Formula, Symmetry, Case, Method, Result
Al2NP, Pmc21, "(110) surface, 12.0 Å film", HLE17, surface ionization energy 6.44 eV
NbO10P2Sb, P4mm, -, AK13, electron effective mass 0.39 electron masses
ordered Cd0.5Zn0.5O, I-42d, -, r²SCAN, field gradient Vzz (O) -0.92 ×10²¹ V/m²; field gradient's asymmetry (O) 0.16; quadrupole coupling size (O) 0.568 MHz; highest NQR line (O) 0.170 MHz
La2NiRh3Sn4, P-4m2, -, r²SCAN, resistivity times mean free path along worst axis 39.1 ×10⁻¹⁶ Ω m²